First-principles data

crystal; space group; theory; volume [Å³ per atom]
BAl2P2As; P3m1; SevenNet-0 (machine-learned potential); 19